Calculated properties

## tetragonal NbRh [P4/mmm], neutral v_Rh center, at the Rh-rich extreme
DFT-r2SCAN results
formation energy before geometry optimization: 3.25 eV
Δμ_tot: 0.0 μ_B

## monoclinic RbZn4(BO3)3 [P2/c], neutral v_O center, Wyckoff site 4g, x = 0.26, y = 0.11, z = 0.44, oxygen-rich environment
DFT-r2SCAN results
formation energy before geometry optimization: 5.83 eV
Δμ_tot: 0.0 μ_B

## Ni7PtSi8 [P-1], neutral Si vacancy, site 2i at 0.21 0.62 0.14, Si-rich
DFT-r2SCAN results
formation energy before geometry optimization: 1.68 eV
Δμ_tot: 0.0 μ_B

## triclinic aluminium orthovanadate (AlVO4) [P-1], neutral Va_V center, 2i site at (0.0, 0.5, 0.76), V-rich conditions
DFT-r2SCAN results
formation energy before geometry optimization: 16.75 eV
Δμ_tot: 1 μ_B